Simulation summary

Task: estimate the DFT-LDA result for orthorhombic Sb2Se3 (Pnma, orthorhombic).
Answer: conventional cell volume (Z = 4) 522.8 Å³

Q: What does DFT (PBEsol) give for orthorhombic Nb9Cu (Cmmm, orthorhombic)?
A: The conventional cell volume is 338.1 Å³ and the number of formula units Z is 2.

Q: What does r2SCAN+rVV10 give for cubic Ce3Pd3Bi4 (I-43d, cubic)?
A: The conventional cell volume is 1012 Å³ and the number of formula units Z is 4.

Q: What does PET-MAD-S 1.6 (machine-learned potential) give for monoclinic Ag3In4Bi (Pm, monoclinic)?
A: The conventional cell volume is 190.3 Å³, the number of atoms in the cell is 8 and the volume per atom is 23.79 Å³.

Task: estimate the DFT (PBEsol) result for Li2RhGaO4 (P-3m1).
Answer: conventional cell volume (Z = 1) 89.98 Å³

Q: What does HSEsol give for KCdAs (P63/mmc)?
A: The conventional cell volume is 174.8 Å³ and the number of atoms in the cell is 6.

Task: estimate the HSE06 hybrid DFT result for hexagonal Zn3ScN3 (P63/mmc, hexagonal).
Answer: conventional cell volume (Z = 2) 160.3 Å³

Task: estimate the HSE06 hybrid DFT result for tetragonal Ra2MgH2S2 (P-4m2, tetragonal).
Answer: conventional cell volume (Z = 1) 167.9 Å³

Task: estimate the PET-OMAD-S (machine-learned potential) result for orthorhombic InGa2N3 (Imm2, orthorhombic).
Answer: conventional cell volume (12 atoms) 151.7 Å³

Q: What does r2SCAN meta-GGA give for TlZnAlF6 (Imma)?
A: The conventional cell volume is 502.9 Å³ and the number of atoms in the cell is 36.

Task: estimate the r2SCAN meta-GGA result for orthorhombic MoBe (Cmcm, orthorhombic).
Answer: conventional cell volume 92.40 Å³ and number of formula units Z 4

Q: What does MEAM (force field) give for hexagonal MoPt5 (P-62m, hexagonal)?
A: The conventional cell volume is 89.61 Å³ and the number of atoms in the cell is 6.

Task: estimate the MACE-MPA-0 (machine-learned potential) result for orthorhombic Ti6InGaO2 (Amm2, orthorhombic).
Answer: conventional cell volume 283.7 Å³, number of formula units Z 2 and volume per atom 14.19 Å³

Task: estimate the SevenNet-0 (machine-learned potential) result for trigonal Hg2Zn4S3Se3 (P3m1, trigonal).
Answer: conventional cell volume 289.9 Å³ and number of formula units Z 1

Task: estimate the vdW-DF2 result for cubic CaGeF6 (Fm-3m, cubic).
Answer: conventional cell volume (32 atoms) 561.8 Å³

Task: estimate the r2SCAN meta-GGA result for orthorhombic ScNiGa3 (Pnma, orthorhombic).
Answer: conventional cell volume 317.0 Å³, number of formula units Z 4 and volume per atom 15.85 Å³